First-principles data

Fe2PdAlC (space group P4/mmm) by DFT-r2SCAN (remark: doubtful) → cell volume V (5 atoms) 60.02 Å³
L10 PdCd by DFT-r2SCAN → conventional cell volume 34.04 Å³, number of atoms in the cell 2
Pd2InTe (space group P-6m2, no. 187) by DFT-PBEsol → unit cell volume 80.60 Å³, number of formula units Z 1
CsKCl2 (space group C2/m) by PET-OMat-S+D3(BJ) (machine-learned potential) → unit cell volume 252.4 Å³, number of atoms in the cell 8
LiBa2AuAs2 (space group P-6m2, no. 187) by DFT-PBEsol → cell volume V (Z = 1) 158.1 Å³, volume per atom 26.34 Å³
Rb2PuI4Cl2 (space group P-1, no. 2) by r2SCAN+rVV10 → volume of the conventional unit cell 349.7 Å³, number of formula units Z 1, volume per atom 38.86 Å³
Ca4Bi2AsPO12 (space group Cm, no. 8) by DFT-PBEsol → unit-cell volume 571.1 Å³, number of atoms in the cell 40
InGaSTe (space group Fmmm, no. 69) by DFT (LDA) (remark: doubtful: the k-mesh, or the interpolation on it, may be too coarse) → unit cell volume 799.5 Å³, number of formula units Z 8, volume per atom 24.98 Å³
NaCo2CrS4 (space group P3m1) by DFT-r2SCAN → volume of the unit cell (Z = 1) 143.3 Å³
ScZr4In5 (space group P4/mmm, no. 123) by DFT-r2SCAN → unit cell volume 219.5 Å³, number of atoms in the cell 10
TaRhNiLi (space group I-4m2, no. 119) by r2SCAN+rVV10 → volume of the conventional unit cell 105.9 Å³, number of formula units Z 2, volume per atom 13.24 Å³
AuBGeS4 (space group I-4, no. 82) by DFT-PBEsol → unit-cell volume 267.4 Å³, number of atoms in the cell 14, volume per atom 19.10 Å³
LiMgHgP (space group F-43m, no. 216) by PET-OMat-S (machine-learned potential) → volume of the conventional unit cell 296.8 Å³, number of atoms in the cell 16
LaAgO (space group P4/nmm) by WC → unit-cell volume 123.2 Å³, number of formula units Z 2
AlRhPdZn (space group F-43m, no. 216) by DFT-HSE06 → conventional cell volume 217.5 Å³, number of formula units Z 4
rock-salt InTe by DFT-r2SCAN → unit cell volume (8 atoms) 242.0 Å³, volume per atom 30.25 Å³
NaAgCdSe2 (space group P3m1, no. 156) by DFT-PBEsol → conventional cell volume 117.0 Å³, number of formula units Z 1
La2CeO5 (space group R-3m, no. 166) by DFT-r2SCAN → unit cell volume (hexagonal axes, 48 atoms) 734.4 Å³
InBr (space group Pm-3m, no. 221) by PET-OMAD-S (machine-learned potential) → unit cell volume (2 atoms) 58.20 Å³
PdGa (space group P213) by revPBE+D3 → conventional cell volume 115.0 Å³, number of formula units Z 4, volume per atom 14.38 Å³
Cd3MgSe4 (space group I-42m, no. 121) by DFT-PBEsol → unit-cell volume (16 atoms) 441.6 Å³, volume per atom 27.60 Å³
Hf5ZnB8 (space group R-3m) by DFT-r2SCAN → conventional cell volume (hexagonal axes, 42 atoms) 469.6 Å³, volume per atom 11.18 Å³
Ta3C2N (space group R-3m, no. 166) by DFT-r2SCAN → volume of the unit cell (hexagonal axes) 196.6 Å³, number of atoms in the cell 18
rock-salt VN (space group Fm-3m, no. 225) by CHGNet 0.3.0 (machine-learned potential) → volume of the conventional unit cell (8 atoms) 70.26 Å³
w-AlN by RPBE → unit cell volume 43.00 Å³, number of atoms in the cell 4
WNb2C3 (space group Cm, no. 8) by DFT-PBEsol → volume of the conventional unit cell (Z = 2) 131.6 Å³, volume per atom 10.96 Å³
AlBP2 (space group C2/m, no. 12) by rVV10 → volume of the unit cell (16 atoms) 257.2 Å³, volume per atom 16.07 Å³
Sr2Ca2Ga3GeN4 (space group Pm, no. 6) by DFT-PBEsol → conventional cell volume (12 atoms) 201.4 Å³, volume per atom 16.78 Å³
VPtNi (space group P-6m2) by r2SCAN+rVV10 → unit cell volume 38.27 Å³, number of formula units Z 1
SrAu5Ga (space group I-4m2, no. 119) by PET-OMat-S (machine-learned potential) → unit cell volume (14 atoms) 286.0 Å³, volume per atom 20.43 Å³
Cs2CdO2 (space group I4/mmm, no. 139) by DFT-r2SCAN → unit-cell volume (10 atoms) 283.3 Å³
Pd3PtB (space group Imma, no. 74) by DFT-r2SCAN → cell volume (20 atoms) 275.4 Å³, volume per atom 13.77 Å³